Calculated properties

HSE06 gives a boron-on-carbon substitution complexed with a carbon self-interstitial in 4H-CSi a M$_{tot}$ (q = -1) of 0 μ_B.